Simulation summary

We ran r2SCAN+rVV10 on the (1 1 0) surface plane of In₂BiAs [I4̄2d, No. 122] and found that its surface ionization energy is 4.66 eV.